Simulation summary

formula; space group; method; result
CrP2O7; No. 5; r2SCAN+U; "ρλ along the worst axis 295 ×10⁻¹⁶ Ω m²; spin polarization of the current 100 %"
intermetallic Sc4Ag3In; No. 166; r2SCAN; ρλ along the worst axis 12.7 ×10⁻¹⁶ Ω m²
intermetallic Sr5Rh2Ag; No. 140; r2SCAN; ρλ along the worst axis 35.0 ×10⁻¹⁶ Ω m²
intermetallic FeNi6Zn2; No. 189; r2SCAN; "ρλ along the worst axis 14.8 ×10⁻¹⁶ Ω m²; spin polarization of the current 55 %"
scandium iron silicide ScFe2Si2; No. 139; r2SCAN; "ρλ along the worst axis 18.7 ×10⁻¹⁶ Ω m²; spin polarization of the current 65 %"
Ag6Au2Ga; C2/m; r2SCAN; ρλ along the worst axis 13.5 ×10⁻¹⁶ Ω m²
intermetallic Ca3Cu2Zn4; No. 12; r2SCAN; ρλ along the worst axis 15.6 ×10⁻¹⁶ Ω m²
intermetallic Zr4Cu2In5; No. 10; r2SCAN; ρλ along the worst axis 46.5 ×10⁻¹⁶ Ω m²
intermetallic CaLaAu2Zn2; No. 164; r2SCAN; ρλ along the worst axis 19.4 ×10⁻¹⁶ Ω m²
intermetallic LaAgIn2; No. 139; r2SCAN; ρλ along the worst axis 29.6 ×10⁻¹⁶ Ω m²
EuMnH5; Pnma; r2SCAN; "ρλ along the worst axis 406 ×10⁻¹⁶ Ω m²; spin polarization of the current -60 %"
V3Mo3Ge2; R32; r2SCAN; ρλ along the worst axis 19.9 ×10⁻¹⁶ Ω m²
lanthanum rhodium phosphide La3Rh4P4; No. 71; r2SCAN; ρλ along the worst axis 42.1 ×10⁻¹⁶ Ω m²
Sc3Pd2Ga4; C2/m; r2SCAN; ρλ along the worst axis 33.2 ×10⁻¹⁶ Ω m²
hafnium nickel silicide Hf4NiSi; No. 124; r2SCAN; "ρλ along the worst axis 28.1 ×10⁻¹⁶ Ω m²; spin polarization of the current 5 %"
intermetallic Co2NiAl4; No. 166; r2SCAN; ρλ along the worst axis 47.9 ×10⁻¹⁶ Ω m²
intermetallic Y3HfPd12; No. 123; r2SCAN; ρλ along the worst axis 28.2 ×10⁻¹⁶ Ω m²
barium iridium silicide Ba3Ir2Si4; No. 12; r2SCAN; ρλ along the worst axis 50.4 ×10⁻¹⁶ Ω m²
La6Ge3SeS2; No. 12; r2SCAN+rVV10; ρλ along the worst axis 155 ×10⁻¹⁶ Ω m²
calcium gold silicide CaAu11Si; No. 12; r2SCAN; ρλ along the worst axis 18.0 ×10⁻¹⁶ Ω m²
silver beryllium tin telluride Ag2BeSnTe4; No. 121; r2SCAN+rVV10; ρλ along the worst axis 520 ×10⁻¹⁶ Ω m²
intermetallic FeNi; No. 187; r2SCAN; "ρλ along the worst axis 10.6 ×10⁻¹⁶ Ω m²; spin polarization of the current 51 %"
Ti2Fe2Rh2InGa; No. 115; r2SCAN; ρλ along the worst axis 24.6 ×10⁻¹⁶ Ω m²
intermetallic NbPd2Ag; No. 123; r2SCAN; ρλ along the worst axis 12.2 ×10⁻¹⁶ Ω m²